Simulation summary

| Compound | Symmetry | Method | Remark | Result |
|---|---|---|---|---|
| Fr2ReI6 | Fm-3m, No. 225 | r2SCAN+rVV10 | - | energy above hull 0.0 meV/atom; density 6.11 g/cm³; formation energy with spin-orbit coupling -0.857 eV/atom |
| K2Co(SeO4)2·2H2O | P-1, No. 2 | r2SCAN+U | - | energy above hull 0.0 meV/atom; density 3.21 g/cm³ |
| Sm2UN4 | Pbam, No. 55 | DFT-r2SCAN | 4f levels left out | energy above hull 0.0 meV/atom; density 9.44 g/cm³ |
| Be2FeF6 | C2/c, No. 15 | r2SCAN+U | - | energy above hull 26 meV/atom; density 3.00 g/cm³ |
| TlLaSiSe4 | P21, No. 4 | r2SCAN+rVV10 | - | energy above hull 0.0 meV/atom; cohesive energy 4.40 eV/atom; density 5.75 g/cm³; formation energy with spin-orbit coupling -1.202 eV/atom |
| strontium tetrachloroaluminate | I41/acd, No. 142 | r2SCAN+rVV10 | - | energy above hull 11 meV/atom; cohesive energy 3.96 eV/atom; density 2.18 g/cm³ |
| TlAgPu2Cl8 | P2/m, No. 10 | r2SCAN+rVV10 | - | energy above hull 98 meV/atom; cohesive energy 3.86 eV/atom; density 5.06 g/cm³; formation energy with spin-orbit coupling -1.871 eV/atom |
| FrCuAu2S2 | C2/m, No. 12 | r2SCAN+rVV10 | - | energy above hull 8 meV/atom; density 7.35 g/cm³; formation energy with spin-orbit coupling -0.521 eV/atom |
| RbGeVSe3 | P21/m, No. 11 | r2SCAN+rVV10 | - | energy above hull 31 meV/atom; cohesive energy 3.90 eV/atom; density 4.72 g/cm³ |
| C7H5Br2NO | P212121 | r2SCAN+rVV10 | - | energy above hull 292 meV/atom; cohesive energy 4.87 eV/atom; density 2.28 g/cm³ |
| Cs2ZnPH | P21/m, No. 11 | r2SCAN+rVV10 | - | energy above hull 28 meV/atom; cohesive energy 2.27 eV/atom; density 4.12 g/cm³ |
| RbTa(PO4)2 | P-3, No. 147 | DFT-r2SCAN | - | energy above hull 0.0 meV/atom; cohesive energy 5.86 eV/atom; density 4.01 g/cm³; formation energy with spin-orbit coupling -2.674 eV/atom |
| Ni5Sb(PO4)6 | R3, No. 146 | r2SCAN+U | - | energy above hull 115 meV/atom; density 3.81 g/cm³; formation energy with spin-orbit coupling -1.885 eV/atom |
| Cu4GeP8 | I41/a | DFT-r2SCAN | - | energy above hull 14 meV/atom; cohesive energy 3.73 eV/atom; density 4.44 g/cm³ |
| La2HfSe5 | Pnma, No. 62 | DFT-r2SCAN | - | energy above hull 0.0 meV/atom; cohesive energy 5.41 eV/atom; density 7.06 g/cm³; formation energy with spin-orbit coupling -2.053 eV/atom |
| Sr3H5At | Cmcm, No. 63 | DFT-r2SCAN | - | energy above hull 23 meV/atom; density 4.74 g/cm³; formation energy with spin-orbit coupling -0.802 eV/atom |